[r2SCAN+rVV10] rhombohedral barium lead chloride (Ba4PbCl10) (R-3m): unit-cell volume (hexagonal axes, 45 atoms) = 1413 Å³
[r²SCAN] LaYSn2 (Pm): unit-cell volume = 120.1 Å³, number of formula units Z = 1
[r²SCAN] NiSbTe (P213): unit-cell volume (Z = 4) = 255.1 Å³, volume per atom = 21.26 Å³
[r²SCAN] alpha-ThSi2-type LaGe2: unit-cell volume (12 atoms) = 289.3 Å³
[MACE-MPA-0 (machine-learned potential)] trigonal hafnium titanium nitride (HfTi5N6) (P-31m): unit-cell volume = 123.0 Å³, number of formula units Z = 1, volume per atom = 10.25 Å³
[PET-OMat-S (machine-learned potential)] NbAl5 (R-3c): unit-cell volume (hexagonal axes, Z = 6) = 589.2 Å³, volume per atom = 16.37 Å³
[GGA-PBE] orthorhombic PdNiGeSi (Pmm2): unit-cell volume = 56.06 Å³, number of atoms in the cell = 4, volume per atom = 14.01 Å³
[HSE12] orthorhombic intermetallic Ca2Pt2Sn (Immm): unit-cell volume (Z = 2) = 227.2 Å³
[GGA-PBEsol] TiVO4 (P21/m): unit-cell volume (12 atoms) = 191.0 Å³, volume per atom = 15.92 Å³
[LAK] cubic PbHfO3 (Pm-3m): unit-cell volume (Z = 1) = 71.29 Å³
[GGA-PBE] rhombohedral ordered Mg0.4Zn0.6S (R3m): unit-cell volume (hexagonal axes, 30 atoms) = 640.2 Å³, volume per atom = 21.34 Å³
[GGA-PBEsol] rhombohedral molybdenum indium carbide (Mo2InC) (R3m): unit-cell volume (hexagonal axes, Z = 3) = 171.2 Å³
[rev-vdW-DF2] B2 LuZn (Pm-3m): unit-cell volume = 41.51 Å³, number of atoms in the cell = 2, volume per atom = 20.75 Å³
[r²SCAN] tetragonal intermetallic SrMg2ZnGa (I4mm): unit-cell volume = 240.9 Å³, number of formula units Z = 2
[r²SCAN] hexagonal Mn3Sn: unit-cell volume (8 atoms) = 132.0 Å³
[vdW-DF-cx] hexagonal sodium aluminum bismuth hydride (NaAlBiH) (P63mc): unit-cell volume (Z = 2) = 187.4 Å³